{"compound": "cesium metaphosphate", "space_group": "P21/c, no. 14", "method": "r²SCAN", "volume of the conventional unit cell [Å³]": 746.8, "number of formula units Z": 8}
{"compound": "chalcopyrite CuBSe2", "space_group": "I-42d", "method": "r²SCAN", "volume of the conventional unit cell [Å³]": 270.4, "number of atoms in the cell": 16}